Simulation summary

With r2SCAN, we obtain for Ge2In3PtPu3 in P-62m, #189 a Ge 4p PDOS at E_F (states/eV/Ge atom) of 0.066.

Calculations on Y6Si5 in Ibam with r2SCAN yield an Y 4d PDOS at E_F (states/eV/Y atom) of 0.52 and a Si 3p PDOS at E_F (states/eV/Si atom) of 0.40.